{"formula": "Zr12PtIn3", "sg": "P4/mmm, tetragonal", "xc": "r2SCAN", "density of states at the Fermi level with spin-orbit coupling [per eV per atom]": 0.96}
{"formula": "NiAu2Zn3", "sg": "P4/mmm, tetragonal", "xc": "r2SCAN", "volume per atom [Å³/atom]": 14.3}
{"formula": "Fe4Pd3Pt", "sg": "P4/mmm", "xc": "r2SCAN", "mass per unit volume [g/cm^3]": 11.12, "E_hull (compound itself excluded from the hull) [meV per atom]": 11, "cohesive energy of the solid [eV per atom]": 4.75, "electronic DOS g(EF) [per eV per atom]": 0.61}
{"formula": "Zr3TaAl2C2", "sg": "P3m1, trigonal", "xc": "r2SCAN", "second-order elastic constant C11 [GPa]": 286, "second-order elastic constant C12 [GPa]": 63.6, "second-order elastic constant C13 [GPa]": 91.8, "second-order elastic constant C33 [GPa]": 253, "second-order elastic constant C44 [GPa]": 113, "second-order elastic constant C14 [GPa]": 0.7}
{"formula": "Cu2ZnSnSe3S", "sg": "Cm, monoclinic", "xc": "r2SCAN", "Pugh ratio (K/G)": 2.41, "longitudinal acoustic velocity [km s⁻¹]": 4.39, "shear wave velocity [km s⁻¹]": 2.27, "Debye sound velocity vD [km s⁻¹]": 2.54, "Debye characteristic temperature [K]": 269, "κph,min [W m-1 K-1]": 0.63}
{"formula": "Si2ON2", "sg": "Cmc2_1, orthorhombic", "case": "substitutional Sn impurity at the Si site (SnSi)", "xc": "r2SCAN with HSE06 band edges", "zero-phonon energy for hole capture at a centre of charge -2 [eV]": 4.47, "dFC (hole capture, initial charge state -2) [eV]": 1.87, "mean energy of the phonons coupled to hole capture by a centre of charge -2 [meV]": 47, "lower-bound Huang-Rhys factor for capture of a hole by the defect with charge -2": 39.9, "classical barrier height Eb for nonradiative h⁺ capture at q = -2 [eV]": 0.91, "Eem (radiative h⁺ capture, initial charge -2) [eV]": 2.60}
{"formula": "YbPt5", "sg": "Cm, monoclinic", "xc": "PBEsol", "a [Å]": 9.032, "lattice parameter b [Å]": 5.252, "unit-cell edge length c [Å]": 5.212, "mass per unit volume [g/cm^3]": 18.84, "nearest-neighbor distance averaged over all atoms [Å]": 2.708, "β (conventional cell) [degrees]": 125.0}
{"formula": "MgCdZn2Te4", "sg": "I-42m, tetragonal", "xc": "r2SCAN", "constant-volume temperature coefficient of the bandgap at 300 K [meV/K]": -0.41, "fixed-lattice el-ph contribution to ΔEg(ZPR) [meV]": -49, "explicit electron-phonon contribution to the Eg shift at 300 K (zero-point plus thermal) [meV]": -147}
{"formula": "Mn2Sc2Se5", "sg": "P2/c, monoclinic", "xc": "r2SCAN+rVV10", "magnetic moment per atom [μB/atom]": 0.00}
{"formula": "Al2GeS", "sg": "I-42d", "case": "holes", "xc": "HSE06 + spin-orbit coupling", "peak thermoelectric power factor per relaxation time at 300 K [×10¹⁰ W/(m K² s)]": 33, "peak thermoelectric power factor per relaxation time at 600 K [×10¹⁰ W/(m K² s)]": 71, "peak thermoelectric power factor per relaxation time at 900 K [×10¹⁰ W/(m K² s)]": 92}
{"formula": "SrLa2SnO6", "sg": "R-3, rhombohedral", "xc": "r2SCAN + spin-orbit coupling", "spin splitting of the valence band [meV]": 0.00, "valence-band spin-splitting coefficient α [eV Å]": 0.00, "spin-splitting energy ΔE (CB) [meV]": 0.00, "k-linear conduction-band spin-splitting coefficient [eV Å]": 0.00}
{"formula": "CuP3O8", "sg": "C2/m", "xc": "HSE06", "computed direct band gap [eV]": 4.31, "computed Eg^SOC [eV]": 4.10}
{"formula": "CoPtO2 delafossite", "case": "temperature: 600 K", "xc": "r2SCAN+U", "median mean free path of heat carriers [nm]": 64, "median velocity of the phonons responsible for heat conduction [km s⁻¹]": 3.6, "median lifetime of the phonons responsible for heat conduction [ps]": 18}
{"formula": "Tl2TcCl6", "sg": "Fm-3m, cubic", "xc": "r2SCAN", "formation energy [eV per atom]": -1.19}
{"formula": "CrPu(BO3)2", "sg": "R-3, rhombohedral", "xc": "r2SCAN+U", "dNN(B–O) [Å]": 1.38, "dNN(Cr–O) [Å]": 2.00, "dNN(Pu–O) [Å]": 2.40}
{"formula": "MnP-type PdSn", "xc": "r2SCAN", "Pd 4d orbital occupancy per atom": 9.3, "band center ε_4d − EF of occupied Pd states [eV]": -3.67, "Sn 5s orbital occupancy per atom": 1.5, "band center ε_5s − EF of occupied Sn states [eV]": -7.61, "Sn 5p orbital occupancy per atom": 2.5, "band center ε_5p − EF of occupied Sn states [eV]": -3.50}